First-principles data

Within r2SCAN+rVV10, intermetallic Y3Rh2 in R-3, no. 148 is found to have a total magnetic moment per formula unit of 0.00 μB.

rubidium nickel palladium fluoride (Rb2Ni3PdF12) in R-3m, no. 166 was studied in r2SCAN+U, where its net magnetic moment equals 2.00 μB/formula unit.

PtV2Ge4 in R-3m was studied in r2SCAN meta-GGA (remark: another spin order may be lower), where its total spin moment equals 3.51 μB per formula unit.

ScMnGe in P-62m was studied in PBEsol+SOC (remark: other calculations of this phase find no net moment), where its magnetic moment equals 2.63 μB per formula unit.

Within r2SCAN meta-GGA, magnesium aluminum rhodium oxide (MgAlRhO4) in Imma, no. 74 is found to have a net moment of 0.00 μB/formula unit.

Within vdW-DF3-opt2, A15 Cr3Ga is found to have a net moment per formula unit of 0.00 μB.

Within r2SCAN meta-GGA, intermetallic Sr4In3Sn in Pmm2, no. 25 is found to have a magnetic moment of 0.00 μB per formula unit.

NaLa16Cu15O16S16 in I-42m, no. 121 was studied in HSE06 hybrid DFT, where its net magnetic moment per formula unit equals 0.00 μB.